{"formula": "La(CN2)F", "sg": "Cmcm", "case": "evaluated at temperature T = 300 K", "xc": "r2SCAN meta-GGA", "a-axis lattice thermal conductivity [W/mK]": 3.0, "lattice contribution to the b-axis thermal conductivity [W/mK]": 2.7, "lattice thermal conductivity along the c axis [W/mK]": 3.2}
{"formula": "BiGaAlSe4", "sg": "P4/nnc", "case": "evaluated at temperature T = 600 K", "xc": "r²SCAN+rVV10", "a-axis lattice thermal conductivity [W/mK]": 1.2, "lattice contribution to the b-axis thermal conductivity [W/mK]": 1.2, "lattice thermal conductivity along the c axis [W/mK]": 2.3}
{"formula": "ZnWN2", "sg": "P63mc", "case": "evaluated at temperature T = 600 K", "xc": "r2SCAN meta-GGA", "a-axis lattice thermal conductivity [W/mK]": 14, "lattice contribution to the b-axis thermal conductivity [W/mK]": 14, "lattice thermal conductivity along the c axis [W/mK]": 5.4}
{"formula": "Sr2SnS3F2", "sg": "Pnma", "case": "at 600 K", "xc": "r2SCAN meta-GGA", "lattice heat conductivity [W/mK]": 1.1, "isotopically pure κph [W/mK]": 1.1, "lattice thermal conductivity including grain-boundary scattering (100 nm grains) [W/mK]": 0.97, "lattice thermal diffusivity [mm²/s]": 0.58, "volumetric heat capacity at constant volume [MJ/(m³ K)]": 1.92, "heat-capacity-weighted anharmonic phonon linewidth as a percentage of frequency": 5.9}
{"formula": "Cr3O4", "sg": "I41/amd", "case": "evaluated at temperature T = 600 K", "xc": "r²SCAN+U", "lattice heat conductivity [W/mK]": 7.9, "isotopically pure κph [W/mK]": 7.9, "lattice thermal conductivity including grain-boundary scattering (100 nm grains) [W/mK]": 4.9, "lattice thermal diffusivity [mm²/s]": 2.2, "volumetric heat capacity at constant volume [MJ/(m³ K)]": 3.67, "heat-capacity-weighted anharmonic phonon linewidth as a percentage of frequency": 3.2}
{"formula": "FeGe", "sg": "C2/m", "case": "evaluated at temperature T = 300 K", "xc": "r2SCAN meta-GGA", "remark": "metallic, and in good metals electrons carry most of the heat; the lattice part leaves out scattering by electrons, so may be too high", "lattice heat conductivity [W/mK]": 4.6, "isotopically pure κph [W/mK]": 4.6, "lattice thermal conductivity including grain-boundary scattering (100 nm grains) [W/mK]": 3.6, "lattice thermal diffusivity [mm²/s]": 1.7, "volumetric heat capacity at constant volume [MJ/(m³ K)]": 2.73, "heat-capacity-weighted anharmonic phonon linewidth as a percentage of frequency": 1.8}
{"formula": "BaSr11Al4O16F4", "sg": "P422", "case": "evaluated at temperature T = 300 K", "xc": "r2SCAN meta-GGA", "lattice heat conductivity [W/mK]": 1.6, "isotopically pure κph [W/mK]": 1.6, "lattice thermal conductivity including grain-boundary scattering (100 nm grains) [W/mK]": 1.5, "lattice thermal diffusivity [mm²/s]": 0.67, "volumetric heat capacity at constant volume [MJ/(m³ K)]": 2.37, "heat-capacity-weighted anharmonic phonon linewidth as a percentage of frequency": 4.9}
{"formula": "ZnInAsSe", "sg": "R3m", "case": "evaluated at temperature T = 600 K", "xc": "r²SCAN+rVV10", "lattice heat conductivity [W/mK]": 4.3, "isotopically pure κph [W/mK]": 4.3, "lattice thermal conductivity including grain-boundary scattering (100 nm grains) [W/mK]": 2.7, "lattice thermal diffusivity [mm²/s]": 2.7, "volumetric heat capacity at constant volume [MJ/(m³ K)]": 1.60, "heat-capacity-weighted anharmonic phonon linewidth as a percentage of frequency": 3.9}
{"formula": "InAl3N4", "sg": "Cm", "case": "evaluated at temperature T = 300 K", "xc": "r2SCAN meta-GGA", "lattice heat conductivity [W/mK]": 85, "isotopically pure κph [W/mK]": 86, "lattice thermal conductivity including grain-boundary scattering (100 nm grains) [W/mK]": 30, "lattice thermal diffusivity [mm²/s]": 37, "volumetric heat capacity at constant volume [MJ/(m³ K)]": 2.33, "heat-capacity-weighted anharmonic phonon linewidth as a percentage of frequency": 0.30}
{"formula": "YbTaO4", "sg": "P2/c", "case": "at 300 K", "xc": "r2SCAN meta-GGA", "a-axis lattice thermal conductivity [W/mK]": 7.1, "lattice contribution to the b-axis thermal conductivity [W/mK]": 4.2, "lattice thermal conductivity along the c axis [W/mK]": 7.2}
{"formula": "Cu2MgSiTeSe3", "sg": "Cm", "case": "evaluated at temperature T = 300 K", "xc": "r2SCAN meta-GGA", "a-axis lattice thermal conductivity [W/mK]": 4.2, "lattice contribution to the b-axis thermal conductivity [W/mK]": 4.7, "lattice thermal conductivity along the c axis [W/mK]": 4.1}
{"formula": "Na8SnP4", "sg": "Fd-3m", "case": "at 300 K", "xc": "r2SCAN meta-GGA", "lattice heat conductivity [W/mK]": 1.3, "isotopically pure κph [W/mK]": 1.3, "lattice thermal conductivity including grain-boundary scattering (100 nm grains) [W/mK]": 1.0, "lattice thermal diffusivity [mm²/s]": 0.79, "volumetric heat capacity at constant volume [MJ/(m³ K)]": 1.61, "heat-capacity-weighted anharmonic phonon linewidth as a percentage of frequency": 4.5}